Simulation summary

Formula; Symmetry; Functional; Result
AuBO2; C2/c; r²SCAN+D3(BJ); "cell volume 207.8 Å³; number of atoms in the cell 16; volume per atom 12.99 Å³"
SrSe3; Pc; r²SCAN; "cell volume V 232.5 Å³; number of formula units Z 2"
Pt5Rh3Ag; Fmm2; r²SCAN; "unit-cell volume 538.2 Å³; number of atoms in the cell 36"
In2GaAlS6; Cm; PBEsol; "unit cell volume (20 atoms) 414.0 Å³; volume per atom 20.70 Å³"
Mo2WS2Se2Te2; P3m1; PET-OMat-S+D3(BJ) (machine-learned potential); unit cell volume (9 atoms) 187.9 Å³
PbSnOs; Ima2; PBEsol; "volume of the conventional unit cell 245.7 Å³; number of atoms in the cell 12"
AlAs; Pa-3; LDA; unit cell volume (Z = 8) 327.7 Å³
ZnCdMgAs2; I4_1/acd; r²SCAN+rVV10; unit cell volume (Z = 32) 3650 Å³